First-principles data

As measured, unstrained TiS (NiAs type, P63/mmc) has a = 3.299, c = 6.38 Å (298 K). As measured, unstrained TiS (P63/mmc) has a density of 4.46 g/cm³. With r2SCAN, we obtain for NiAs-type TiS (-0.8% biaxial strain in the (10-10) plane) a lattice constant c of 6.364 Å, a ρ of 4.510 g cm⁻³, an average nearest-neighbor distance of 2.465 Å, a shortest S–X distance (X in the first shell) of 2.465 Å, a d_max from S to its first coordination shell of 2.474 Å and an εzz (z normal to the (10-10) plane) of 0.851 %.

Calculations on a (100)-oriented Ge2SbS3 surface (P21/m, no. 11) (terminated by S over Sb) with r²SCAN+rVV10 yield a vacuum work function of 4.83 eV.

With r2SCAN, we obtain for a nearest-neighbor C_Si–P_Si pair in zinc-blende Si0.5Ge0.5 (an ordered alloy) (remark: C_Si–P_Si(+1) can rearrange into a lower defect; C_Si–P_Si(0) can rearrange into a lower defect; at or just beyond a band edge in HSE06) a (1+/0) level relative to the valence band maximum of 0.74 eV.

With r2SCAN, we obtain for La6YIn (P4/mmm, no. 123) (remark: metallic, and in good metals electrons carry most of the heat) a ratio of bulk to shear moduli (K/G) of 1.56, a speed of sound (longitudinal) of 2.98 km/s, a transverse speed of sound of 1.75 km/s, an average sound velocity of 1.94 km/s, a ΘD of 176 K and a lower limit of lattice thermal conductivity of 0.34 W/(m·K).

Calculations on CoNi4Zn3 (P4/mmm, no. 123) with r2SCAN yield a calculated band gap of 0.00 eV.

With r2SCAN, we obtain for Zr3Cu4Ga2 (C2/m, no. 12) a Zr 4d partial density of states at the Fermi level per eV per Zr atom of 1.16, a Cu 3d partial density of states at the Fermi level per eV per Cu atom of 0.16, a Ga 4s partial density of states at the Fermi level per eV per Ga atom of 0.011 and a Ga 4p partial density of states at the Fermi level per eV per Ga atom of 0.33.

With PET-OMat-S (machine-learned potential), we obtain for KTlTeSe4 (Cm, no. 8) (+0.8% biaxial strain in the (001) plane) an atomic volume of 31.6 Å³/atom.

With r2SCAN, we obtain for a neutral Se vacancy in SrZn(SeO3)2 (P21/c) (site 4e at 0.47 0.5 0.72, Se-rich) (remark: ends as another defect, in which one O atom has moved into the empty site) a variation of the total magnetic moment of 0.0 Bohr magnetons.

With PBEsol+DMFT, we obtain for Na2NiCl5 (I4mm, no. 107) a maximum PM-phase persistent d-shell moment of 1.023 Bohr magnetons and a largest instantaneous d-shell moment m_inst of 1.395 Bohr magnetons.

With r2SCAN, we obtain for ZnCo2S4 (Fd-3m, no. 227) a highest longitudinal-optic (LO) polar mode frequency of 393 cm⁻¹.

Calculations on VF3 (P21/c, no. 14) with r²SCAN + SOC yield a spin magnetization of 0.47 T.

Calculations on dysprosium at the lead position in monoclinic lead fluoride sulfate (Pb2(SO4)F2) (C2/c) with r²SCAN with HSE06 band edges (remark: 4f levels left out) yield a (1+/1-) level relative to the valence band maximum of 4.04 eV and a (1+/1-) level's depth below the conduction band minimum of 1.02 eV.

Experimentally, Co2SiO4 (Pnma) has a bulk modulus of 147.1 GPa (298 K, isothermal). With HSE06, we obtain for α-Co2SiO4 a compression modulus of 146 GPa.

With r2SCAN, we obtain for Cs2Pt(CN)4Br2 (C2/c) an electric field gradient (EFG) Vzz at cesium nuclei of -3.96 ×10²¹ V/m², an asymmetry parameter η of the Cs EFG tensor of 0.84, a Cs quadrupolar coupling constant CQ (absolute value) of 0.329 MHz, a highest Cs NQR frequency of 0.065 MHz, an electric field gradient (EFG) Vzz at bromine nuclei of 67.4 ×10²¹ V/m² and an asymmetry parameter η of the Br EFG tensor of 0.03.

Calculations on CuAl2(P2O7)2 (P21/c, no. 14) with r2SCAN yield a calculated dE_g^dir/d ln V of -1.62 eV, a d ln M/d ln V of 0.03 and a modulus of hydrostatic compression of 77.3 GPa.

Calculations on Cl_O in MgSeO4 (Cmcm, no. 63) (site 8f at 0 0.24 0.04) with r²SCAN with HSE06 band edges yield a zero-phonon line for hole capture in charge state 0 of 2.67 eV, a Franck–Condon relaxation energy on hole trapping by the 0 charge state of 1.76 eV, an average vibrational quantum for hole capture by a center of charge 0 of 39 meV, a lower limit of the Huang-Rhys parameter for hole capture at q = 0 of 45.4, a classical hole capture barrier from the configuration coordinate diagram (initial charge 0) of 0.12 eV and an emission peak energy for radiative hole capture in charge state 0 of 0.91 eV.

With r2SCAN, we obtain for IrPtSn2 (P-3m1) a real part of the dielectric function at 633 nm of -8.1 and an imaginary permittivity ε″ at 633 nm of 14.

Calculations on BeTe (R-3m, no. 166) with r²SCAN+rVV10 yield an effective mass of conduction electrons within the a–b plane of 0.27 m0 and an electron effective mass along c of 1.7 m0.

Calculations on C17H13N3O6 (P-1, no. 2) with r²SCAN+rVV10 yield a formation energy relative to the convex hull of 472 meV/atom, an atomization energy per atom of 5.01 eV per atom and a ρ of 1.56 g cm⁻³.

With r2SCAN, we obtain for Hf3TaNi12 (P4/mmm, no. 123) a n(Hf 5d) per atom summed over filled states of 3.2, a centroid of the occupied Hf 5d PDOS (EF = 0) of -4.10 eV, a n(Ta 5d) per atom summed over filled states of 4.1, a centroid of the occupied Ta 5d PDOS (EF = 0) of -4.20 eV, a n(Ni 3d) per atom summed over filled states of 8.8 and a centroid of the occupied Ni 3d PDOS (EF = 0) of -2.94 eV.

With r2SCAN, we obtain for Hf6GaBi2 (P-62m, no. 189) a λe-ph of 0.17, a Σλ_ν/λ for the three lowest phonon branches (ν = 1–3) of 22 %, a superconducting critical temperature Tc of 0.00 K, an anisotropic Tc of 0.00 K, an electronic specific heat coefficient γ including electron-phonon enhancement of 7.7 mJ/(K² mol of formula units) and a D(EF) including both spins of 0.31 per eV per atom.

Calculations on Rb2AsCl3F2 (P-1) with r²SCAN+rVV10 yield a calculated minimum direct band gap of 3.87 eV.

Calculations on PdPtCu4 (Cmcm) with r2SCAN yield an electric field gradient (EFG) Vzz at palladium nuclei of 2.60 ×10²¹ V/m², an asymmetry parameter η of the Pd EFG tensor of 0.05, a Pd quadrupolar coupling constant CQ (absolute value) of 41.5 MHz and a highest Pd NQR frequency of 12.4 MHz.

Calculations on a (0001)-oriented SrCa2Ag2Al7 surface (R-3m, no. 166) (terminated by Ca over 3 Al) with r2SCAN yield a vacuum work function of 1.68 eV.

Calculations on CsBa2Cr2F11 (I4/mmm, no. 139) with r²SCAN+U yield an electric field gradient (EFG) Vzz at cesium nuclei of -5.23 ×10²¹ V/m², an asymmetry parameter η of the Cs EFG tensor of 0.00, a Cs quadrupolar coupling constant CQ (absolute value) of 0.434 MHz, a highest Cs NQR frequency of 0.093 MHz, an electric field gradient (EFG) Vzz at barium nuclei of -1.41 ×10²¹ V/m² and an asymmetry parameter η of the Ba EFG tensor of 0.00.

Calculations on RbKNaAs (P-3m1, no. 164) with r²SCAN+rVV10 yield a formation energy relative to the convex hull of 0.0 meV/atom, an atomization energy per atom of 1.98 eV per atom and a ρ of 2.77 g cm⁻³.

Calculations on ZrV2Pd4As4 (Pm, no. 6) with r2SCAN yield a heat of formation of -0.59 eV per atom.

Calculations on a film of BaSiN2(010) on CuGaSe2(110) with r²SCAN+rVV10 with HSE06 band edges yield a valence-band edge of BaSiN2 above that of CuGaSe2 of 0.719 eV and a conduction-band edge of BaSiN2 above that of CuGaSe2 of 3.49 eV.

With r²SCAN+rVV10, we obtain for amorphous Hf45Al26Zr22Ti7 oxide (remark: a learned potential made the glass; this method failed its lab check; its conductivities tend to be low) a thermal conductivity at 300 K from Allen-Feldman theory of 0.920 W/(m·K) and a Dth at 300 K of 0.359 mm²/s.

Calculations on Mg11Ir4In9 (Cmmm, no. 65) with r2SCAN yield a n(Ir 5d) per atom summed over filled states of 8.6, a centroid of the occupied Ir 5d PDOS (EF = 0) of -2.34 eV, a n(In 5s) per atom summed over filled states of 1.4, a centroid of the occupied In 5s PDOS (EF = 0) of -5.73 eV, a n(In 5p) per atom summed over filled states of 2.7 and a centroid of the occupied In 5p PDOS (EF = 0) of -3.21 eV.

Calculations on CaLuS2 (P4/mmm, no. 123) with r2SCAN yield a resistivity ρ at 300 K of 19.6 μΩ cm.

With HSE06, we obtain for interstitial Sc in CaSc2O4 (Fd-3m) a (3+/2+) level relative to the valence band maximum of 4.69 eV and a (3+/2+) level's depth below the conduction band minimum of 0.88 eV.